Calculated properties

Calculations on tetragonal BiInSn2Te4 (I-4m2) with r²SCAN+rVV10 yield a field gradient Vzz (Bi) of 13.9 ×10²¹ V/m², a field gradient's asymmetry (Bi) of 0.00, a quadrupole coupling size (Bi) of 142 MHz, a highest NQR line (Bi) of 23.6 MHz, a field gradient Vzz (In) of 1.66 ×10²¹ V/m² and a field gradient's asymmetry (In) of 0.00.